Computed values

| Crystal | Space group | Case | Method | Remark | Result |
|---|---|---|---|---|---|
| monoclinic Mn2PtTe40Zn37 | Pm, monoclinic | - | r2SCAN+rVV10 | - | enthalpy of formation -0.51 eV/atom |
| tetragonal BaIn2MgZn | I-4m2, tetragonal | - | r²SCAN | - | optical reflectivity R at 450 nm 52 %; optical reflectivity R at 550 nm 59 %; optical reflectivity R at 633 nm 56 %; optical reflectivity R at 650 nm 55 % |
| orthorhombic Al2LaNi | Cmcm, orthorhombic | - | r²SCAN | - | volume-normalized absorption cross section of a small nanosphere in water (400–700 nm) 18 μm²/μm³; volume-normalized absorption cross section of a small nanosphere in water (700–1350 nm) 5.2 μm²/μm³ |
| monoclinic C5H9Br3O2 | P21/m, monoclinic | - | r2SCAN+rVV10 | - | number of 2p electrons per carbon atom in filled states 2.7; centroid of the occupied C 2p PDOS (E_VBM = 0) -5.55 eV; number of 1s electrons per hydrogen atom in filled states 0.7; centroid of the occupied H 1s PDOS (E_VBM = 0) -5.45 eV; number of 2p electrons per oxygen atom in filled states 4.5; centroid of the occupied O 2p PDOS (E_VBM = 0) -3.87 eV |
| Cd4As5P3 | P2 | - | GGA-PBEsol | doubtful | harmonic mean of the directional hole effective masses 0.185 m_e |
| RuCoSi | P4/nmm | +1.5% biaxial strain in the (001) plane | PBEsol+DMFT | - | largest screened d-shell local moment in the paramagnetic phase 0.305 Bohr magnetons; max. instantaneous d moment 1.506 Bohr magnetons; ratio of the quasiparticle effective mass to the band mass 1.458 |
| rhombohedral CdLa2O6V | R-3, rhombohedral | - | PET-OMat-S (machine-learned potential) | - | softest optical mode frequency at q = 0 (negative if unstable) -79.97 cm^-1 |
| monoclinic O6ScV2 | Cm, monoclinic | - | HSE06, on the structure from r2SCAN+U, of the electrons alone, at long wavelengths | - | index of refraction (n) 2.391; birefringence Δn 0.295 |
| Cu2Ge3S2Se3 | R3m | at 0.5 GPa | r²SCAN | - | softest optical mode frequency at q = 0 (negative if unstable) -68.29 cm^-1 |
| triclinic C17H15NO4 | P1, triclinic | - | r2SCAN+rVV10 shifted to the HSE06 gap | - | n (λ = 589 nm, E at 37° to c) 1.58; RI at 589 nm (vibration direction 28° from a) 1.98; refractive index at 589 nm for light polarized at 46° to b 2.05 |
| tetragonal BiLa5Si2 | I4/mcm, tetragonal | - | r²SCAN | - | volume 30.9 Å^3/atom |
| beta-Si3N4 | P63/m | Ge on Si's site next to Mg on Si's site | HSE | Ge_Si–Mg_Si(-4) has rearranged away from the named sites; some electrons of Ge_Si–Mg_Si(-4) may be the host's own; Ge_Si–Mg_Si(-4) may not be converged | association energy for Ge_Si′′ + Mg_Si′′ → (Ge_Si-Mg_Si)′′′′ (positive if bound) -1.33 eV |
| trigonal Br6Ni2Pb | P-31m, trigonal | - | HSE | - | magnetic moment 0.44 Bohr magnetons per atom |
| trigonal AlAs2Ga5P4 | P3m1, trigonal | ε_[11-20] = -1%, uniaxial | GGA-PBEsol | - | strain energy E_s 0.796 meV atom⁻¹; uniaxial tensile stress (negative in compression) -1.203 GPa |
| rhombohedral CdIn4P4S | R3m, rhombohedral | - | r2SCAN+rVV10 shifted to the HSE06 gap | - | calculated energy difference ΔE (absorption onset minus band gap) 0.12 eV; photon energy hν at the 10 per micron onset of direct absorption 2.76 eV; direct optical absorption coefficient α at λ = 589 nm 4.7 per μm; maximum theoretical PV efficiency for a 0.5-micrometer-thick absorber (direct absorption only) 29.1 % |
| (112)-oriented tetragonal Au2GaMgSr surface | I-4m2, tetragonal | top layer Au, then SrMgGa | r²SCAN | - | shift of the outer Au atoms toward the vacuum, relative to the slab midplane -0.33 angstrom |